DFT results

We ran MACE-MPA-0 (machine-learned potential) on K6Hg3O (C2/m) and found that its unit-cell volume is 807.2 Å³, its number of atoms in the cell is 20 and its volume per atom is 40.36 Å³.

When Sr2AlGaGe2 (Pmm2) is calculated with DFT-r2SCAN, the unit cell volume is 151.0 Å³ and the number of formula units Z is 1.

When IrPtS2Te2 (Cm) is calculated with DFT (LDA), the unit-cell volume (12 atoms) is 237.4 Å³ and the volume per atom is 19.78 Å³.

When ZnSnPSb (Cc) is calculated with PET-OMat-S (machine-learned potential), the volume of the conventional unit cell is 441.2 Å³, the number of formula units Z is 4 and the volume per atom is 27.57 Å³.

We ran DFT-r2SCAN on W3MnB3 (Cmcm) and found that its volume of the unit cell (28 atoms) is 292.6 Å³.

When Ba2CuO3 (Immm) is calculated with r2SCANh, the volume of the conventional unit cell (Z = 2) is 203.3 Å³.

When LiVSe3 (Cm) is calculated with DFT-PBEsol, the volume of the conventional unit cell (Z = 2) is 239.7 Å³.

We ran SevenNet-l3i5 (machine-learned potential) on YAuAl2 (Cmcm) and found that its conventional cell volume is 315.0 Å³, its number of atoms in the cell is 16 and its volume per atom is 19.69 Å³.

We ran SevenNet-0 (machine-learned potential) on MoWO6 (P4mm) and found that its unit cell volume (8 atoms) is 116.2 Å³.

When stannite copper cadmium germanium selenide is calculated with DFT-HSE06, the unit-cell volume (Z = 2) is 374.6 Å³.

When Sr2NiRh4As3 (P-4m2) is calculated with DFT-r2SCAN, the unit cell volume is 181.3 Å³ and the number of atoms in the cell is 10.

When NiRhZnIn (Pmmm) is calculated with DFT-r2SCAN, the volume of the unit cell is 56.96 Å³ and the number of formula units Z is 1.